First-principles data

1. Mn5TiO12 (C2/m): r2SCAN+U+rVV10 in-plane effective electron mass m*e,∥ 1.2 m_0, electron density-of-states effective mass 1.6 m_0, Nc at 300 K 4.9e+19 per cm³, energy distance to the next-lowest conduction band with the same spin orientation 0.12 eV, E_CBM(opposite spin) − E_CBM 0.68 eV, hole effective mass mh* 4.3 m_0
2. Cs2MgCd2Se4 (C2/m): r2SCAN+rVV10 electric field gradient (EFG) Vzz at cesium nuclei -5.34 ×10²¹ V/m², EFG asymmetry parameter η at the Cs site 0.74, modulus of the cesium nuclear quadrupole coupling e²Qq/h 0.442 MHz, highest-frequency Cs NQR line 0.089 MHz, electric field gradient (EFG) Vzz at magnesium nuclei 2.68 ×10²¹ V/m², EFG asymmetry parameter η at the Mg site 0.18
3. Ga2SiTe (I-42d, #122), electron carriers: r2SCAN with spin–orbit coupling (remark: The undoped crystal's own electrons and holes change the coefficient by 10 μV/K or more up to 10¹⁸ per cm³ at 900 K, and the second set's often at heavier doping and lower temperature too. Those values hang on the gap, and on giving electrons and holes the same relaxation time. r2SCAN usually makes a gap too narrow. HSE06 gives these bands a gap of 1.28 eV) thermoelectric power (TEP) at 600 K with doping of 1e+18 per cubic centimetre -644 μV/K, thermoelectric power (TEP) at 600 K with doping of 1e+19 per cubic centimetre -446 μV/K, thermoelectric power (TEP) at 600 K with doping of 1e+20 per cubic centimetre -254 μV/K, thermoelectric power (TEP) at 600 K with doping of 1e+21 per cubic centimetre -100 μV/K
4. L12 Ni3Si: GGA-PBEsol isotropic shear modulus 117 GPa, effective isotropic Young modulus Y 301 GPa, Poisson coefficient ν in the isotropic approximation 0.292, stiffness matrix element C11 349 GPa, stiffness matrix element C12 187 GPa, stiffness matrix element C13 187 GPa; vs measured: Young's modulus = 139.3 GPa
5. MoTiC (P31m, #157): PET-OMat-S (machine-learned potential) G_Hill 106.5 GPa, Hill-averaged Young's modulus 277.3 GPa, stiffness matrix element C11 371.0 GPa, stiffness matrix element C12 161.0 GPa, stiffness matrix element C13 165.7 GPa, stiffness matrix element C33 376.0 GPa
6. Sc4Os3Ru3Co2 (R-3m), 1 + 1 superlattice: MACE-MPA-0 (machine-learned potential) G_Hill 68.63 GPa, Hill-averaged Young's modulus 184.7 GPa, stiffness matrix element C11 323.3 GPa, stiffness matrix element C12 184.0 GPa, stiffness matrix element C13 131.0 GPa, stiffness matrix element C33 271.6 GPa
7. ordered Ca2ZnGe1.25Si0.75O7 (P1, #1): r²SCAN splitting of the top two valence bands 0.01 eV
8. X1-La2SiO5: r²SCAN mass density 5.46 g/cc, signed distance to the hull of all other phases (positive above) -35 meV per atom, cohesive energy Ec 6.93 eV per atom
9. Eu2PdCuP2 (P-6m2): r²SCAN mean atomic volume 20.1 Å³ per atom
10. PbCu2SiS4 (P3221): r²SCAN mass density 5.09 g/cc, signed distance to the hull of all other phases (positive above) 17 meV per atom, cohesive energy Ec 3.97 eV per atom; vs measured: PbCu2SiS4 (α, trigonal): density = 5.0664 g/cm³ (calculated from X-ray cell)
11. InTl2NaCl4 (P2/m, #10): r2SCAN+rVV10 splitting of the top two valence bands 2.59 eV
12. W14Na5O44 (P-1, #2): r2SCAN+U g(EF) 0.047 per eV per atom
13. film of cubic NdB6(111) on cubic ZnSe(110): r2SCAN+rVV10 with HSE06 band edges (remark: this method failed a lab check: a barrier's change between two metals on one substrate; 4f levels left out) n-SBH 0.81 eV, p-SBH 1.53 eV
14. Ba2Pt5Au5 (Pmmm): r²SCAN C44 48.1 GPa, C55 40.2 GPa, C66 54.0 GPa
15. Sn3Co2Te3 (01-12) surface (R-3, #148), terminated by half a layer of Sn, with 2 Te beneath: r²SCAN vacuum work function 4.69 eV
16. Ga0.5625In0.4375P/ZnSe heterojunction on a (110) GaAs substrate: HSE06 with spin–orbit coupling valence band offset ΔEv (positive if lower in the second layer) 0.466 eV, calculated bandgap of the first layer 1.94 eV, calculated bandgap of the second layer 2.32 eV